Simulation summary

BiRbS2 in R-3m was studied in r²SCAN+rVV10 shifted to the HSE06 gap, where its refractive index at long wavelengths equals 2.70, its electronic permittivity equals 7.31, its refractive index at 589 nm equals 3.00, its birefringence at long wavelengths equals 0.243, its birefringence at 589 nm equals 0.359 and its onset of direct absorption at 1 per μm equals 2.70 eV.
Within r²SCAN+D3(BJ), BiOS2Sb in P4/nmm (+3% (001) biaxial strain, out-of-plane dimension fixed) is found to have a mean distance to the nearest neighbour of 2.469 Å, a shortest distance from O to its first shell of neighbours of 2.355 Å and a longest distance from O to its first shell of neighbours of 2.355 Å.